Calculations on NaCl-type tin telluride with GGA-PBE yield a cell volume V (Z = 4) of 261.1 Å³.